Calculated properties

copper sulfate (CuSO4) (space group #2); r²SCAN; density: 3.46 g cm⁻³; energy relative to competing phases: 13 meV/atom; E_coh: 4.24 eV atom⁻¹ [observed: CuSO4 (Pnma): cohesive energy = 2385.2 kJ/mol (298 K); CuSO4 (chalcocyanite, Pnma): density = 3.89 g/cm³ (calculated from the cell, X-ray cell)]
SrPbF5 (space group #63); r²SCAN; magnetic moment per atom: 0.00 Bohr magnetons per atom
orthorhombic lanthanum ferrite (space group #62), transition: Néel; r2SCAN+U fit to orders; Curie–Weiss temperature Θ_CW from exchange parameters fitted to magnetic orderings: -1021 K; spin-wave bandwidth from exchange constants fitted to magnetic orderings: 91 meV; magnon velocity from energy mapping: 31.2 km/s [observed: Curie-Weiss temperature = -2000 K (very approximate, Curie-Weiss law poorly obeyed)]
Zr2Ir3Al (space group #166); r²SCAN; magnetic moment per atom: 0.00 Bohr magnetons per atom
NaCl-type calcium selenide, -1% biaxial strain in the (001) plane; PBEsol; lowest Γ-point phonon frequency excluding acoustic modes (imaginary reported as negative): 175.5 1/cm; lattice thermal conductivity at room temperature, averaged over x, y and z: 16.73 W m⁻¹ K⁻¹; κ_L (⊥ c, 300 K): 17.58 W m⁻¹ K⁻¹; phonon thermal conductivity along the c-axis at room temperature: 15.03 W m⁻¹ K⁻¹; orientation-averaged phonon thermal conductivity at room temperature for isotopically pure material: 18.24 W m⁻¹ K⁻¹
white tin (tin); GFN1-xTB (tight binding); lowest Γ-point phonon frequency excluding acoustic modes (imaginary reported as negative): -57.52 1/cm
MgMnBr5 (space group #1); r2SCAN+rVV10; VB1–VB2 splitting at the VBM: 0.17 eV; minimum energy separation to the next conduction band for states near the CBM: 1.75 eV; smallest separation ΔE_min to the next band for near-edge hole states: 0.01 eV
iodine monobromide (IBr) (space group #63); r2SCAN+rVV10; enthalpy of formation: -0.07 eV atom⁻¹ [observed: IBr (Cmc21): formation enthalpy = -10.5 kJ/mol (298 K)]